| Crystal | Space group | System | Method | Remark | Result |
|---|---|---|---|---|---|
| SiSn | R-3m, no. 166 | - | r2SCAN | metallic, and in good metals electrons carry most of the heat; the lattice part leaves out scattering by electrons, so may be too high | lowest ω_opt(Γ) (< 0 if imaginary) 61.57 cm^-1; κ_lat ⊥ c at 300 K 17.19 W/m·K |
| HfIn3N4 | Pm-3m, no. 221 | -0.8% biaxial strain in the (110) plane | r2SCAN | - | lowest ω_opt(Γ) (< 0 if imaginary) 106.9 cm^-1 |